Calculated properties

We ran r2SCAN on Br2 Sr1 (space group P4$_{2}$/mnm) and found that its relative total energy ΔE of the fluorite-type phase is -18 meV/atom.